Calculated properties

We ran r²SCAN+U+rVV10 on Rb2VI4Br2 [C2/m] and found that its unit-cell volume (18 atoms) is 652.9 Å³.

We ran r²SCAN on HgInCl [F-43m] and found that its cell volume V (Z = 4) is 386.2 Å³.

When Sr2SiO3Cl2 [I4/m] is calculated with r²SCAN, the cell volume V is 1197 Å³, the number of atoms in the cell is 64 and the volume per atom is 18.70 Å³.

We ran r²SCAN on K3Ag3As2 [R-3m] and found that its unit cell volume (hexagonal axes, 24 atoms) is 663.1 Å³ and its volume per atom is 27.63 Å³.

When GdAgO [P4/nmm] is calculated with GGA-PBEsol, the unit-cell volume is 110.0 Å³ and the number of atoms in the cell is 6.

We ran r²SCAN on CaYIrRh3 [R3m] and found that its unit cell volume (hexagonal axes, Z = 3) is 316.8 Å³.

We ran GGA-PBEsol on Cu3SbS4 [P-43m] and found that its unit cell volume (8 atoms) is 151.7 Å³.

When WNbRuNi [Pmmm] is calculated with PET-OMat-S (machine-learned potential), the cell volume (Z = 1) is 58.63 Å³ and the volume per atom is 14.66 Å³.

We ran GGA-PBEsol on fluorite titanium dioxide and found that its unit-cell volume is 109.8 Å³, its number of formula units Z is 4 and its volume per atom is 9.149 Å³.

We ran GGA-PBEsol on Ba3LaIn4 [P4/mmm] and found that its volume of the conventional unit cell (8 atoms) is 277.2 Å³.

We ran GFN1-xTB (tight binding) on zinc-blende vanadium nitride and found that its cell volume (8 atoms) is 76.13 Å³.

When NiRh2Se4 [C2/m] is calculated with r²SCAN, the unit cell volume (Z = 2) is 257.6 Å³.